First-principles data

## RuB2, (100) film, about 10 Å thick, with Fe for the outermost Ru
PBEsol results
density of states within about 0.2 eV of the Fermi energy: 0.386 states/eV per atom

## Ga2GeTe (I-42d), Ge on Te's site, in the growth that favours it most
r²SCAN+rVV10 with HSE06 band edges results
remark: further charges may be stable
E_form (E_F at midgap): 0.20 eV

## CaCuF6Pd (P4_2nm, tetragonal)
r²SCAN+U results
ΔE_hull: 68 meV/atom
density ρ: 4.40 g/cm^3

## Cu2InAlS4 (I-42m), Mg on Cu's site, in the growth that favours it most
r²SCAN with HSE06 band edges results
E_form (E_F at midgap): 0.35 eV

## CdCrF6 (R-3, rhombohedral), neutral hydrogen interstitial, supercell of 32 atoms
r2SCAN results
net magnetic moment of the simulation cell (spin only): 9 Bohr magnetons
largest local spin magnetic moment μ_spin: 2.074 Bohr magnetons

## B2Mo3 (P4/mbm, tetragonal), T/K = 300
r2SCAN results
median mean free path of heat-carrying phonons: 71 nm
median group velocity v_g of the heat carriers: 3.0 km/s
median relaxation time τ of the heat carriers: 26 ps

## MgBe2S3 (Cmc21)
HSEsol results
V/N: 16 Å^3/atom

## CaMgS2 (P4/mmm, tetragonal)
PBEsol results
lowest optical phonon frequency at Γ (imaginary shown as negative): 113.7 cm^-1

## La2Ni4SnGe3 (P-4m2)
r2SCAN results
stiffness coefficient c11: 192 GPa
stiffness coefficient c12: 59.8 GPa
stiffness coefficient c13: 94.0 GPa
stiffness coefficient c33: 166 GPa
stiffness coefficient c66: 41.3 GPa

## N4OTi8 (P-4m2, tetragonal)
r2SCAN results
relative change in cell parameter a (%) for a relative volume change of 1%: 0.29
percent change in lattice parameter c per 1% change in volume: 0.41

## CdPd (Pm-3m, cubic)
r2SCAN results
density ρ: 10.72 g/cm^3
decomposition energy ΔE_d (compound minus competing phases): 8 meV/atom
cohesive energy E_c: 3.04 eV/atom
N(E_F): 0.36 per eV per atom

## In2S5 (Cc, monoclinic)
r²SCAN+rVV10 results
stiffness coefficient c11: 61.9 GPa
stiffness coefficient c12: 15.1 GPa
stiffness coefficient c13: 23.7 GPa
stiffness coefficient c22: 43.8 GPa
stiffness coefficient c23: 25.2 GPa
stiffness coefficient c33: 43.8 GPa

## Ho3PrS6 (P2_1/m, monoclinic), magnesium-for-praseodymium substitution, in the growth environment that most promotes this defect
r²SCAN with HSE06 band edges results
defect formation energy of the +1 charge state for E_F at the valence band edge: 1.12 eV
defect formation energy of the -1 charge state for E_F at the valence band edge: 2.05 eV

## AgGa2 (P4/mmm, tetragonal)
r2SCAN results
wavelength of the dip in R(λ): 640 nm
reflectivity at the dip wavelength: 67 %

## IrNZr3 (Cmcm, orthorhombic)
r2SCAN results
⟨q_Bader⟩(Zr): 1.51 e
⟨q_Bader⟩(Ir): -2.59 e
⟨q_Bader⟩(N): -1.94 e

## (201) In6LiZr surface (P4/mmm, tetragonal)
r2SCAN results
γ_surf: 0.6 J m-2

## cubic LaP (100)/cubic CsBr (100) heterostructure
r²SCAN+rVV10 with HSE06 band edges results
valence-band edge of the film above that of the substrate: 3.73 eV
conduction-band edge of the film above that of the substrate: -1.76 eV

## Sr2CaCu3O6 (P4/mmm)
r²SCAN+U results
intraband plasma frequency: 2.12 eV
RMS Fermi velocity: 3.00 ×10⁵ m/s
electrical resistivity times electron MFP: 47.1 ×10⁻¹⁶ Ω m²
smallest principal plasma frequency: 0.04 eV
ω_p,max: 2.59 eV
product of resistivity and electron mean free path along the most favourable axis: 31.4 ×10⁻¹⁶ Ω m²

## NdOs4P12 skutterudite
r2SCAN results
N(E_F) including spin-orbit coupling: 0.29 per eV per atom

## Mo4W (I4/m, tetragonal)
r2SCAN results
formation energy from the elements: 0.0 eV/atom

## Br2Cl2CuRb2 (Cmce, orthorhombic)
r²SCAN+U+rVV10 results
rubidium 4p occupation number per atom: 6.0
rubidium 4p band centre (filled states only, valence band top at zero): -9.16 eV
copper 3d occupation number per atom: 9.4
copper 3d band centre (filled states only, valence band top at zero): -3.35 eV
bromine 4p occupation number per atom: 5.6
bromine 4p band centre (filled states only, valence band top at zero): -1.19 eV

## AuNaSe2Sr (P2/c, monoclinic)
PBEsol results
m_e*: 0.43 m_0

## LiSbO3 (Pnna), electrons
HSE06 + spin-orbit coupling results
thermopower at 900 K for a doping level of 1e+18 cm⁻³: -530 uV/K
thermopower at 900 K for a doping level of 1e+19 cm⁻³: -333 uV/K
thermopower at 900 K for a doping level of 1e+20 cm⁻³: -153 uV/K

## Cs3Ti3Te11 (P21/c)
r²SCAN+rVV10 results
ΔE_hull: 0.0 meV/atom
cohesive energy E_c: 3.50 eV/atom
density ρ: 5.16 g/cm^3
ΔE_f with SOC: -0.869 eV/atom